Calculated properties

Cd2TiO4 (space group C2/m)
functional: r²SCAN
unit cell volume (Z = 2): 168.4 Å³
volume per atom: 12.03 Å³

rhombohedral BaSrCuGa (space group R3m, No. 160)
functional: r2SCAN+rVV10
cell volume V (hexagonal axes): 421.1 Å³
number of formula units Z: 3
volume per atom: 35.09 Å³